DFT results

| compound | space group | system | theory | energy of cleavage [J/m^2] |
|---|---|---|---|---|
| trigonal LaTlI | P-3m1 | free-standing 2D crystal, number of layers: 1 | r2SCAN+D3(BJ) | 0.21 |
| orthorhombic WReSe<sub>4</sub> | Pmmn | free-standing 2D crystal, 2L | r2SCAN+D3(BJ) | 0.49 |